Computed values

1. mercury indium sulfide (HgIn2S4) (space group Fd-3m): r2SCAN+rVV10 unit cell volume 1294 Å³, number of atoms in the cell 56
2. TaFe2Ga (space group Fm-3m): r2SCAN unit cell volume (Z = 4) 201.4 Å³, volume per atom 12.59 Å³
3. Hg3As2BrCl (space group P1): vdW-DF3-opt2 unit cell volume (Z = 1) 205.6 Å³
4. Rh2YCa (space group Fm-3m): rMS-RPBEl unit cell volume 321.2 Å³, number of formula units Z 4
5. cubic InSc3: SevenNet-0 (machine-learned potential) unit cell volume 92.77 Å³, number of atoms in the cell 4, volume per atom 23.19 Å³
6. NiFeIr2 (space group I-4m2): r2SCAN unit cell volume (Z = 2) 103.1 Å³
7. PtCoFe6 (space group R-3m): EAM (force field) unit cell volume (hexagonal axes, Z = 3) 277.1 Å³
8. Ga2InAlO6 (space group R3): MACE-MPA-0+D3(BJ) (machine-learned potential) unit cell volume (hexagonal axes) 306.4 Å³, number of formula units Z 3
9. MnCo3Fe4 (space group P4/mmm): MACE-MPA-0 (machine-learned potential) unit cell volume 92.72 Å³, number of atoms in the cell 8, volume per atom 11.59 Å³
10. Co3Si (space group P63/mmc): HSE06 unit cell volume (8 atoms) 79.84 Å³, volume per atom 9.980 Å³
11. GaRh3 (space group I4/mmm): HSE06 unit cell volume (Z = 2) 108.8 Å³
12. In3NPAs (space group P3m1): PBE unit cell volume (6 atoms) 142.6 Å³
13. HgZnTe2 (space group P63mc): PBEsol unit cell volume (8 atoms) 249.5 Å³, volume per atom 31.19 Å³
14. Ge2Bi2Te5 (space group Cm): r2SCAN (remark: doubtful: the k-mesh, or the interpolation on it, may be too coarse) unit cell volume (Z = 2) 606.1 Å³, volume per atom 33.67 Å³
15. ordered PbI0.5BrCl0.5 (space group Pmc21): r2SCAN+rVV10 unit cell volume (12 atoms) 368.2 Å³
16. Al4Rh3Cu (space group Pmmm): optB88-vdW unit cell volume 109.5 Å³, number of formula units Z 1
17. InSnSbO6 (space group P42nm): r2SCAN unit cell volume (Z = 2) 218.9 Å³, volume per atom 12.16 Å³
18. V2ScLaO8 (space group I-4m2): PBEsol+U unit cell volume (Z = 2) 319.1 Å³
19. LiCu3HfTeS3 (space group R3m): HSE06 unit cell volume (hexagonal axes) 571.9 Å³, number of atoms in the cell 27, volume per atom 21.18 Å³
20. AuAgO2 (space group Pmna): r2SCAN unit cell volume (Z = 2) 117.3 Å³
21. NaSbS3 (space group R3c): PBEsol unit cell volume (hexagonal axes, Z = 6) 673.0 Å³
22. HfZr2Fe7Co2 (space group C2): r2SCAN unit cell volume (24 atoms) 337.0 Å³, volume per atom 14.04 Å³
23. AgNi2Fe (space group R-3m): HSE06 unit cell volume (hexagonal axes) 162.6 Å³, number of atoms in the cell 12
24. Pt4Pd3Fe2 (space group C2/m): r2SCAN unit cell volume (Z = 2) 263.2 Å³
25. CuNiMn2Sb2 (space group R3m): PBEsol unit cell volume (hexagonal axes, Z = 3) 308.9 Å³
26. rock-salt CsCl (space group Fm-3m): PBE unit cell volume (Z = 4) 354.3 Å³
27. tantalum pentoxide (Ta2O5) (space group Cmmm): PBE unit cell volume (14 atoms) 198.3 Å³
28. α-tungsten monoboride: PBEsol, at 300 K with vibrations, on the crystal relaxed again in that unit cell volume 165.4 Å³, number of atoms in the cell 16, volume per atom 10.34 Å³
29. ordered Cs0.5Li0.5CdBr3 (space group C2/c): r2SCAN+rVV10 unit cell volume 1325 Å³, number of atoms in the cell 40, volume per atom 33.12 Å³
30. IrCrAlO6 (space group P42nm): r2SCAN+U unit cell volume 175.1 Å³, number of formula units Z 2, volume per atom 9.730 Å³
31. arsenic trisulfide (As2S3) (space group Pnma): r2SCAN+D3(BJ) unit cell volume (Z = 4) 437.6 Å³
32. MgCd2ZnSe4 (space group Cm): MACE-MPA-0 (machine-learned potential) unit cell volume 444.9 Å³, number of atoms in the cell 16